Computed values

HSE06+D3(BJ) predicts that monoclinic Zn$_4$Sb$_3$PI$_4$ [Cm, monoclinic] (remark: doubtful: it includes the strain energy of another functional's geometry) has a formation energy referenced to the Cmcm phases of ZnSbI and ZnPI of -0.360 meV/atom.